PtSe2 on MoTeS
functional: r2SCAN+rVV10 with HSE06 band edges
remark: this method failed a lab check: barrier for holes
valence band offset Ev(MoTeS) − Ev(PtSe2): -0.337 eV